Task: estimate the r²SCAN result for Hf3TiN2 (space group #38).
Answer: unit cell volume 175.2 Å³ and number of formula units Z 2

Q: What does r2SCAN+rVV10 give for thallium hydroxide (space group #4)?
A: The unit cell volume (6 atoms) is 95.34 Å³.

Q: What does GGA-PBE give for Ti3Mo3C4Si2 (space group P-3m1)?
A: The unit cell volume (12 atoms) is 143.4 Å³.

Q: What does GGA-PBE give for beta-lithium aluminide (space group #227)?
A: The unit cell volume (Z = 8) is 256.5 Å³.

Q: What does HSE give for CsRbOsO4 (space group I-4)?
A: The unit cell volume (Z = 2) is 389.9 Å³.

Task: estimate the optB88-vdW result for Hf4Si3Ge (space group #25).
Answer: unit cell volume 163.2 Å³ and number of formula units Z 1

Q: What does r²SCAN give for rock-salt PaP?
A: The unit cell volume is 177.2 Å³ and the number of formula units Z is 4.

Task: estimate the vdW-DF-C09 result for Li5AgCu (space group #44).
Answer: unit cell volume 214.8 Å³ and number of atoms in the cell 14

Task: estimate the HSE result for KFe2IO6 (space group #146).
Answer: unit cell volume (hexagonal axes, 30 atoms) 399.3 Å³ and volume per atom 13.31 Å³

Q: What does MACE-MPA-0 (machine-learned potential) give for TiZrW2Si2 (space group #107)?
A: The unit cell volume (12 atoms) is 199.2 Å³.

Task: estimate the TM result for Sc2AlN3 (space group #139).
Answer: unit cell volume (12 atoms) 126.6 Å³

Q: What does r2SCAN+rVV10 give for MgZnHfO4 (space group #91)?
A: The unit cell volume (Z = 4) is 322.0 Å³.